- LaAgTa2O7 (space group I-4m2, #119): r2SCAN unit cell volume (Z = 2) 324.5 Å³
- La2InGa (space group P4/mmm): r2SCAN unit cell volume 115.6 Å³, number of formula units Z 1, volume per atom 28.90 Å³
- orthorhombic palladium monogermanide: PET-OMat-S (machine-learned potential) unit cell volume 133.0 Å³, number of formula units Z 4
- MgZn2-type YRu2: r2SCAN unit cell volume 211.4 Å³, number of atoms in the cell 12
- Ni2HgSn (space group P6mm): PBE unit cell volume 216.7 Å³, number of formula units Z 3, volume per atom 18.05 Å³
- Mg2FeIr5B2 (space group P4/mbm, #127): r2SCAN unit cell volume (Z = 2) 256.6 Å³
- Al5InPAs5 (space group R3, #146): GFN1-xTB (tight binding) unit cell volume (hexagonal axes, Z = 3) 797.9 Å³
- In2Ga3Sb2As3 (space group Imm2, #44): PET-OMAD-S (machine-learned potential) unit cell volume 543.4 Å³, number of formula units Z 2
- Mn3FeS6 (space group R-3, #148): r2SCAN+rVV10 unit cell volume (hexagonal axes) 519.0 Å³, number of atoms in the cell 30
- tetragonal lead(II) titanate: r2SCAN unit cell volume 65.25 Å³, number of formula units Z 1
- LaYNiS5 (space group P-1): r2SCAN+rVV10 unit cell volume 655.0 Å³, number of atoms in the cell 32, volume per atom 20.47 Å³
- ScTaO4 (space group Cmmm): MACE-MPA-0 (machine-learned potential) unit cell volume (Z = 2) 146.0 Å³, volume per atom 12.17 Å³
- LaMo2As2 (space group Immm, #71): r2SCAN unit cell volume (10 atoms) 202.9 Å³, volume per atom 20.29 Å³
- LaCrAl11 (space group C2/m, #12): r2SCAN unit cell volume 450.3 Å³, number of formula units Z 2
- Ti2Al (space group P63/mmc, #194): MACE-MPA-0 (machine-learned potential) unit cell volume (6 atoms) 99.52 Å³, volume per atom 16.59 Å³
- Zn4S3Se (space group P-4m2, #115): CHGNet 0.3.0 (machine-learned potential) unit cell volume 167.9 Å³, number of atoms in the cell 8
- CsCdP (space group Cmcm, #63): HSE06 unit cell volume 464.5 Å³, number of atoms in the cell 12
- W3Mo3Ni2 (space group P4mm, #99): HSE06 unit cell volume 114.2 Å³, number of formula units Z 1
- CdIr2Sn2 (space group P-3m1, #164): MACE-MPA-0 (machine-learned potential) unit cell volume (Z = 1) 99.65 Å³, volume per atom 19.93 Å³
- ZnBiS2Cl (space group C2/m): SevenNet-l3i5 (machine-learned potential) unit cell volume (Z = 4) 443.9 Å³
- AgMgAsS4 (space group I-4): BEEF-vdW unit cell volume 331.8 Å³, number of formula units Z 2, volume per atom 23.70 Å³
- KNaPtAs2 (space group Cmcm, #63): r2SCAN unit cell volume (20 atoms) 492.0 Å³
- SnSiGe2 (space group P-4m2, #115): PBEsol unit cell volume (4 atoms) 98.60 Å³
- CaCo2Ni2 (space group I4/mmm, #139): r2SCAN unit cell volume 146.9 Å³, number of formula units Z 2
- Ag3InSn2 (space group P6/mmm, #191): MACE-MPA-0 (machine-learned potential) unit cell volume 148.7 Å³, number of formula units Z 1
- Sb2Se (space group P-3m1, #164): r2SCAN+rVV10 unit cell volume 261.6 Å³, number of atoms in the cell 9
- IrO2 (space group P42/mnm): LDA unit cell volume 61.63 Å³, number of formula units Z 2
- rock-salt zirconium(III) nitride (space group Fm-3m, #225): optB88-vdW unit cell volume 98.02 Å³, number of formula units Z 4
- Au2Cu3NiIn2 (space group Amm2, #38): r2SCAN unit cell volume 244.3 Å³, number of formula units Z 2
- IrPdZnGa (space group P4mm, #99): r2SCAN unit cell volume (4 atoms) 55.48 Å³
- Ba2MgAgAu4Zn4 (space group C2/m, #12): r2SCAN unit cell volume 535.0 Å³, number of atoms in the cell 24
- NiSnSb (space group Pbca, #61): PBE unit cell volume (Z = 8) 497.8 Å³